Simulation summary

r2SCAN+rVV10 gives MgSc2Te2I4 [C2/m] a magnetic moment per formula unit of 0.00 μB.

r2SCAN+rVV10 predicts that barium indium iodide (Ba5In2I2) [Cmce] has a total magnetic moment of 0.00 μB per formula unit.

HSE06+D3 gives lithium vanadium telluride (Li2VTe2) [R-3m] a net moment of 0.00 μB/formula unit.

r2SCAN+rVV10 gives cesium lead germanide (Cs2PbGe) [C2] a total magnetic moment per formula unit of 0.00 μB.

r2SCAN+U gives Rb3Li2PuF9 [P-3m1] a net moment of 4.00 μB/formula unit.

r²SCAN gives W3O8Cl2 [P6mm] a net magnetic moment of 0.00 μB per formula unit.

r²SCAN gives the Ti-V-Mn-Co compound TiV2Mn2Co [P-3m1] a total magnetic moment of 1.3 μB/formula unit.

r2SCANh predicts that AgCuHgSnTe4 [I-4] has a total magnetic moment of 0.00 μB per formula unit.